Computed values

Formula	Space group	Case	Theory	Remark	Result
C5H10N3O4P	P-1	-	r2SCAN+rVV10	-	band-gap shift per unit pressure -76.0 meV/GPa; computed ∂E_g/∂(ln V) 1.30 eV; computed derivative of the smallest direct gap with respect to ln V 0.60 eV; B 17.1 GPa
AlBiO3	R3m	electrons in the conduction band	r2SCAN + SOC	-	600 K Seebeck coefficient when doped to 1e+18 carriers per cubic centimeter -563 μV K⁻¹; 600 K Seebeck coefficient when doped to 1e+19 carriers per cubic centimeter -366 μV K⁻¹; 600 K Seebeck coefficient when doped to 1e+20 carriers per cubic centimeter -178 μV K⁻¹; 600 K Seebeck coefficient when doped to 1e+21 carriers per cubic centimeter -53 μV K⁻¹
In2AsP	I-42d	As on In's site	r2SCAN+rVV10 with HSE06 band edges	-	300 K emission peak width (FWHM) for capture of a CBM electron by the +2 charge state 0.26 eV
Cl9Rb3Sc2	R-3c	-	r2SCAN+rVV10 and r2SCAN	-	vibrational frequency with the highest IR intensity 350 cm-1; highest infrared intensity among the vibrational modes 968 km/mol; IR intensity summed over all modes 2646 km/mol; highest polar LO phonon frequency 392 cm-1
SrScCmO4	Cmc21	-	DFT-r2SCAN	-	O 2p electron count per atom (filled states) 5.0; barycentre of the filled part of the O 2p band referenced to the valence band edge E_v -1.78 eV
P63mc BeO(10-10) on Pnma MgB4(001)	-	-	r2SCAN+rVV10	-	ideal work of separation 1.45 J/m^2; closest atomic contact across the interface 2.07 Å; interface dipole potential -0.264 eV
CdMgTe2	P-4m2	-	r2SCAN, over all directions	-	average electron effective mass 0.17 m0
BaCaCuGeSi2	Fmmm	-	DFT-r2SCAN	-	g(E_F) 0.16 per eV per atom
AsGeMgSb	I212121	-	DFT-PBEsol	-	K_0 49 GPa
NiO5Tc	C2/c	-	r2SCAN+U	-	electric field gradient V_zz at Ni -13.4 ×10²¹ V/m²; (V_xx − V_yy)/V_zz at the Ni site 0.33; magnitude of the Ni quadrupole coupling constant 52.4 MHz; highest Ni NQR frequency 26.7 MHz; electric field gradient V_zz at Tc 4.77 ×10²¹ V/m²; (V_xx − V_yy)/V_zz at the Tc site 0.58
Co2NiSi5Zr	P3m1	-	DFT-PBEsol	-	electronic density of states near the Fermi level (within about 0.2 eV) 0.419 states/eV per atom
ZrNCl	R-3m	-	r2SCAN+rVV10	-	heat capacity per unit mass at constant volume and 298 K 0.425 J g⁻¹ K⁻¹
K2MoO6P	Fmm2	-	r2SCAN+U	-	a-axis hole effective mass 5.3 m0; m_h* along c 17 m0
4H-SiC covered by amorphous Hf0.6Ca0.4O1.37N0.15	-	-	DFT-r2SCAN	a learned potential made the glass	density of the insulating layer 6.689 g/cm³; insulator's high-frequency relative permittivity ε_∞ 3.858
C20H12F2N4O4	Cc	-	DFT (LDA)	doubtful: it includes the strain energy of another functional's geometry	heat of formation -0.31 eV per atom
HgLiPS4	I-4	-	DFT-r2SCAN	-	average electron effective mass 0.57 m0